Calculated properties

Crystal	Symmetry	Functional	Result
Cd4SeF6	R-3m	r2SCAN+SOC	r2SCAN-calculated gap including spin-orbit effects 0.56 eV
Sn2PuRbF8	P2/m	r2SCAN+rVV10	shortest Sn–F distance 2.09 angstrom; shortest Pu–F distance 2.22 angstrom; shortest Rb–F distance 2.75 angstrom